Simulation summary

r²SCAN run on AlCuTeS in I2_12_12_1 finished: S NQCC (absolute value) = 10.0 MHz, frequency of the uppermost S NQR line = 5.16 MHz
r²SCAN run on Ni2BaGe in R-3m finished: Ni NQCC (absolute value) = 15.3 MHz, frequency of the uppermost Ni NQR line = 7.64 MHz, zz component of the Ge electric-field-gradient tensor in its principal axis system = 11.5 ×10²¹ V/m², Ge quadrupolar asymmetry parameter ηQ = 0.00, Ge NQCC (absolute value) = 54.6 MHz, frequency of the uppermost Ge NQR line = 9.10 MHz
r²SCAN run on BaVSbO6 in P-31c finished: V NQCC (absolute value) = 0.715 MHz, frequency of the uppermost V NQR line = 0.153 MHz, zz component of the Sb electric-field-gradient tensor in its principal axis system = 0.83 ×10²¹ V/m², Sb quadrupolar asymmetry parameter ηQ = 0.00, Sb NQCC (absolute value) = 10.9 MHz, frequency of the uppermost Sb NQR line = 3.26 MHz
r²SCAN run on Bi2Ag5O6 in P-31m finished: O NQCC (absolute value) = 1.69 MHz, frequency of the uppermost O NQR line = 0.465 MHz